Simulation summary

rucklidgeite (PbBi2Te4); r²SCAN+rVV10 shifted to the HSE06 gap; static refractive index n(0) 4.95; high-frequency dielectric constant 24.5; index of refraction at 589 nm 7.55; optical anisotropy Δn in the long-wavelength limit 0.135; optical birefringence at 589 nm 1.227; optical absorption edge at 1 μm⁻¹ (direct transitions only) 1.19 eV
BiMgGaS4 (#74); r²SCAN shifted to the HSE06 gap; static refractive index n(0) 2.79; high-frequency dielectric constant 7.81; index of refraction at 589 nm 3.23; optical anisotropy Δn in the long-wavelength limit 0.109; optical birefringence at 589 nm 0.169; optical absorption edge at 1 μm⁻¹ (direct transitions only) 1.96 eV
RbCu2Sc3Te6 (#12); r²SCAN+rVV10 shifted to the HSE06 gap; static refractive index n(0) 3.16; high-frequency dielectric constant 9.97; index of refraction at 589 nm 3.85; optical anisotropy Δn in the long-wavelength limit 0.164; optical birefringence at 589 nm 0.770; optical absorption edge at 1 μm⁻¹ (direct transitions only) 1.14 eV
C14H12F2N4S2 (#2); r²SCAN+rVV10 shifted to the HSE06 gap; static refractive index n(0) 1.85; high-frequency dielectric constant 3.42; index of refraction at 589 nm 1.92; optical anisotropy Δn in the long-wavelength limit 0.329; optical birefringence at 589 nm 0.376; constringence 16
Cs4RbNaAs2 (#187); r²SCAN+rVV10 shifted to the HSE06 gap; static refractive index n(0) 2.71; high-frequency dielectric constant 7.33; index of refraction at 589 nm 3.13; optical anisotropy Δn in the long-wavelength limit 0.060; optical birefringence at 589 nm 0.417; optical absorption edge at 1 μm⁻¹ (direct transitions only) 1.05 eV
SiO2 (silicon dioxide) (#14); r²SCAN shifted to the HSE06 gap; static refractive index n(0) 1.47; high-frequency dielectric constant 2.16; index of refraction at 589 nm 1.48; optical anisotropy Δn in the long-wavelength limit 0.005; optical birefringence at 589 nm 0.005; constringence 91; vs observed: SiO2 (quartz, P3121): refractive index 1.544 (optical frequencies), size of the birefringence 0.00906 (single crystal, at 632.8 nm); SiO2 (α-quartz, P3121): electronic permittivity 2.4
Sr4HgF10 (#87); r²SCAN shifted to the HSE06 gap; static refractive index n(0) 1.52; high-frequency dielectric constant 2.30; index of refraction at 589 nm 1.53; optical anisotropy Δn in the long-wavelength limit 0.000; optical birefringence at 589 nm 0.000; constringence 71
K2MnO4 (potassium manganate(VI)) (#62); r²SCAN+U shifted to the HSE06 gap; static refractive index n(0) 1.87; high-frequency dielectric constant 3.51; index of refraction at 589 nm 2.04; optical anisotropy Δn in the long-wavelength limit 0.044; optical birefringence at 589 nm 0.062; optical absorption edge at 1 μm⁻¹ (direct transitions only) 1.95 eV